Computed values

Formula & Space group & Method & Remark & Result \\
\hline
cubic perovskite PbGeO$_{3}$ & - & vdW-DF3-opt2 & - & unit-cell volume (Z = 1) 57.83 Å³; volume per atom 11.57 Å³ \\
D0a NbNi$_{3}$ & - & optB88-vdW & - & cell volume (Z = 2) 98.80 Å³; volume per atom 12.35 Å³ \\
Pt$_{6}$Te$_{5}$S & R32 & HSE06 & - & cell volume V (hexagonal axes, Z = 3) 747.2 Å³ \\
Hf$_{4}$C$_{3}$N & R-3m & r2SCAN & - & unit cell volume (hexagonal axes, 24 atoms) 295.2 Å³ \\
InGa$_{3}$O$_{6}$ & P-1 & r2SCAN+rVV10 & - & conventional cell volume 225.4 Å³; number of formula units Z 2 \\
ScSbY$_{2}$O$_{6}$ & R3 & r2SCAN & - & volume of the unit cell (hexagonal axes, 60 atoms) 824.2 Å³ \\
Heusler ZrCo$_{2}$Al & - & LDA & doubtful & unit cell volume 208.6 Å³; number of formula units Z 4 \\
Sr2LaSi4 & Immm & r2SCAN & - & cell volume V 346.6 Å³; number of atoms in the cell 14 \\